Computed values

| Compound | Space group | System | Functional | Remark | Result | expt. |
|---|---|---|---|---|---|---|
| tetragonal YVGe | I4/mmm | - | r²SCAN | - | volume 19.5 Å³ per atom | - |
| rock-salt LiI | - | under biaxial strain of -0.75% in the (001) plane | mBJ | - | hole mass (harmonic mean over directions) 0.779 m_e | - |
| TlSe-type KInS2 | - | - | HSE06 | - | energy of formation -1.04 eV per atom | - |
| cubic HfZr3N4 | Pm-3m | - | PET-OMAD-S (machine-learned potential) | - | transverse speed of sound in a polycrystal 3.953 km/s; elastic Debye temperature 576.8 K | - |
| PbCd5Se2S3Te | Cm | - | GGA-PBE | - | volume 30.7 Å³ per atom | - |
| hexagonal Ti2InN | P6_3/mmc | - | r²SCAN | - | shear modulus 95 GPa; Young's modulus 235 GPa | - |
| BeCr2S4 | Fd-3m | - | r²SCAN | - | density 3.53 g/cm³; energy above competing phases -9 meV/atom; cohesive energy 4.33 eV/atom | - |
| monoclinic MgGe2F6 | P2_1/c | - | HSE06 | - | theoretical least direct gap 6.05 eV | - |
| tetragonal CsAgClF2 | I4/mcm | - | r²SCAN | - | energy of formation -1.78 eV per atom | - |
| triclinic MnGa3O6 | P-1 | - | GGA-PBE | - | theoretical band gap 0.15 eV | - |
| SnSe, doped with 10^20.35 cm⁻³ Na, grown at 600 °C with anion share 1 | - | - | HSE (33% exact exchange) | - | acceptor level 0.00300 eV | - |
| monoclinic Ca2PdTiO6 | P2_1/m | - | HSE06 | - | theoretical least direct gap 2.04 eV | - |
| tetragonal BaIr4B4 | P4_2/n | - | r²SCAN | - | density 13.03 g/cm³; cohesive energy 6.59 eV/atom; states at Fermi level 0.47 per eV per atom | - |
| triclinic AuTeBr7 | P-1 | - | r2SCAN+D4 | - | net moment 0.00 μB per atom | - |
| Sr2GaTaN4 | I-4 | - | GGA-PBE | - | energy of formation -0.87 eV per atom | - |
| trigonal Ge2As2Te5 | P-3m1 | - | r2SCAN with independent particles and optB86b-vdW's gap | - | electronic permittivity by independent particles 74.94; spread of the onset of absorption between polarisations 0.05 eV | - |
| cubic Ra2ScSbO6 | Fm-3m | - | r²SCAN | without LO-TO splitting | top optical phonon 701 cm⁻¹ | - |
| trigonal TiSSe | P3m1 | two-dimensional (2D) nanosheet, 1 monolayer | PBE+D3(BJ) | - | cleavage energy 0.53 J/m² | - |
| cubic Rb2MnVCl6 | Fm-3m | - | GGA-PBE | - | volume 25.6 Å³ per atom | - |
| hexagonal Cs2RbMn2F9 | P6_3/mmc | - | PBE+U | - | net moment 0.57 μB per atom | - |
| trigonal YHI2 | P3m1 | - | HSE06 | - | theoretical least direct gap 2.76 eV | - |
| hexagonal BaCa(BO3)F | P-62m | - | r²SCAN | - | density 4.11 g/cm³; energy above competing phases 29 meV/atom; cohesive energy 6.14 eV/atom | - |
| YOBr | P4/nmm | - | rev-vdW-DF2 | - | theoretical band gap of a free layer 4.60 eV | - |
| NiAs-type NiPo | - | - | PBEsol+DMFT at 600 K with a fixed double counting, paramagnetic | - | paramagnet's gap by DMFT 0.0 eV; mass enhancement by DMFT 1.3; electronic heat capacity coefficient γ by DMFT, per formula unit 3.6 mJ/(mol K²); largest instantaneous local moment along one axis by DMFT 0.95 μB; paramagnet's largest lasting local moment along one axis by DMFT 0.1 μB | - |
| cubic Hg4TeS3 | P-43m | - | WC | - | theoretical band gap 0.00 eV | - |
| hcp Cd | P63/mmc | at 2 GPa | WC | - | theoretical band gap 0.00 eV | Cd (P63/mmc) at ambient pressure: band gap 0 eV (a metal, no gap) |
| gamma-CsPbI3 | - | - | r²SCAN | - | net moment 0.00 μB per atom | - |
| tetragonal Cu2MoRu | P4/mmm | - | r²SCAN | - | resistivity times mean free path, ρλ (mean over directions) 7.523 10⁻¹⁶ Ω m²; resistivity times mean free path, ρλ (in the basal plane) 5.500 10⁻¹⁶ Ω m²; resistivity times mean free path, ρλ (along c) 28.47 10⁻¹⁶ Ω m²; Poisson's ratio (Hill average) 0.355; longitudinal speed of sound in a polycrystal 5.620 km/s; transverse speed of sound in a polycrystal 2.668 km/s | - |
| CdZrMo2S6 | P63/m | (0001) surface | r²SCAN | - | surface energy 0.44 J/m² | - |
| tetragonal CuGaSi2As4 | I-42m | - | r2SCAN+rVV10 | - | net moment 0.00 μB per atom | - |
| orthorhombic K2ZnSi | Cmcm | - | r²SCAN | - | energy of formation -0.10 eV per atom | - |
| defect chalcopyrite CdGa2Se4 | - | - | r²SCAN | - | density 5.16 g/cm³; energy above competing phases -19 meV/atom; cohesive energy 3.16 eV/atom | density 5.32 g/cm³ (defect chalcopyrite) |